DFT results

Calculations on Co$_7$Cu (Fm$\bar{3}$m) with r2SCAN+rVV10 yield a conventional cell volume (Z = 4) of 344.8 Å³.

Calculations on MgIn2Te3 (P3m1) with r2SCAN+rVV10 yield a conventional cell volume of 212.5 Å³ and a number of formula units Z of 1.

With r²SCAN, we obtain for PtNi3Si4 (R3) a conventional cell volume (hexagonal axes) of 288.8 Å³ and a number of formula units Z of 3.

Calculations on HfTa$_3$Ni$_3$Al$_5$ (Cm) with GGA-PBEsol yield a conventional cell volume (Z = 2) of 345.1 Å³ and a volume per atom of 14.38 Å³.

Calculations on MgGa$_2$Si$_2$ (I4/mmm) with MACE-MPA-0 (machine-learned potential) yield a conventional cell volume of 186.8 Å³ and a number of formula units Z of 2.

With GGA-PBEsol, we obtain for VSe (Cmcm) a conventional cell volume (8 atoms) of 134.4 Å³ and a volume per atom of 16.80 Å³.

Calculations on SnGeSi$_{10}$ (Cm) with r²SCAN yield a conventional cell volume (24 atoms) of 512.2 Å³.

Calculations on BaSrTi2O6 (Amm2) with MACE-MPA-0 (machine-learned potential) yield a conventional cell volume of 257.6 Å³ and a number of atoms in the cell of 20.

With GGA-PBEsol, we obtain for Sc2V2CoCu (P4/mmm) a conventional cell volume of 89.43 Å³ and a number of atoms in the cell of 6.

With MEAM (force field), we obtain for L12 Fe3Pt (Pm-3m) a conventional cell volume of 50.44 Å³, a number of formula units Z of 1 and a volume per atom of 12.61 Å³.

Calculations on NbW$_2$S$_3$TeSe$_2$ (Cm) with rVV10 yield a conventional cell volume (18 atoms) of 386.3 Å³ and a volume per atom of 21.46 Å³.

Calculations on Ta$_2$NbC$_3$ (Ima2) with MACE-MPA-0 (machine-learned potential) yield a conventional cell volume of 297.9 Å³ and a number of formula units Z of 4.

Calculations on ScGe$_2$SbS$_5$ (P3m1) with LDA yield a conventional cell volume (Z = 1) of 180.1 Å³.

Calculations on Na$_8$SnGe$_7$O$_{12}$ (R3) with r²SCAN yield a conventional cell volume (hexagonal axes) of 1241 Å³ and a number of atoms in the cell of 84.

With optB88-vdW, we obtain for Hf$_3$Se$_2$Te$_4$ (P$\bar{3}$m1) a conventional cell volume (9 atoms) of 265.0 Å³.

With PET-MAD-S 1.6 (machine-learned potential), we obtain for AgCu$_3$ (P4/nmm) a conventional cell volume (Z = 2) of 103.5 Å³.

Calculations on ZrTaFe$_2$ (P4/mmm) with SevenNet-0 (machine-learned potential) yield a conventional cell volume (4 atoms) of 61.11 Å³ and a volume per atom of 15.28 Å³.

Calculations on TlPbTiTaS$_6$ (P2$_1$/m) with r²SCAN yield a conventional cell volume of 457.2 Å³, a number of formula units Z of 2 and a volume per atom of 22.86 Å³.

With r2SCANh, we obtain for BeB$_2$C$_2$ (Pm) a conventional cell volume (Z = 1) of 39.50 Å³.

With PBE+D3(BJ), we obtain for 1T-titanium ditelluride (P$\bar{3}$m1) a conventional cell volume of 74.85 Å³ and a number of atoms in the cell of 3.

Calculations on Li$_3$Hg (Pm$\bar{3}$m) with GGA-PBEsol yield a conventional cell volume (4 atoms) of 68.29 Å³ and a volume per atom of 17.07 Å³.

With PET-OMat-S (machine-learned potential), we obtain for Hf$_2$CN (R$\bar{3}$m) a conventional cell volume (hexagonal axes, Z = 3) of 145.4 Å³.

With LDA, we obtain for AlB$_2$P$_2$Sb (P3m1) a conventional cell volume of 98.94 Å³ and a number of atoms in the cell of 6.

With MACE-MPA-0 (machine-learned potential), we obtain for Zr2HfTiO8 (Immm) a conventional cell volume (24 atoms) of 300.5 Å³.

With PBE+U, we obtain for KFeVF6 (Imma) a conventional cell volume (36 atoms) of 589.7 Å³.

With r²SCAN, we obtain for Ru$_3$Sn (Pmmn) a conventional cell volume of 120.5 Å³, a number of formula units Z of 2 and a volume per atom of 15.06 Å³.

With GGA-PBEsol, we obtain for Ba$_2$Mg$_4$CoPt (Pm) a conventional cell volume (24 atoms) of 602.9 Å³.

Calculations on RbPuV$_2$O$_8$ (C2/m) with r²SCAN yield a conventional cell volume (24 atoms) of 442.1 Å³.

Calculations on Ru$_2$ZnP (P4/mmm) with PET-MAD-S 1.6 (machine-learned potential) yield a conventional cell volume (Z = 1) of 50.50 Å³.

With GGA-PBE, we obtain for vanadium (V) (Im$\bar{3}$m) a conventional cell volume (2 atoms) of 26.93 Å³ and a volume per atom of 13.47 Å³.

With r2SCAN+rVV10, we obtain for MnRh$_2$Se$_4$ (Cm) a conventional cell volume of 259.0 Å³ and a number of atoms in the cell of 14.

Calculations on Ge$_5$Sn (P2$_1$) with GFN1-xTB (tight binding) yield a conventional cell volume of 269.8 Å³ and a number of atoms in the cell of 12.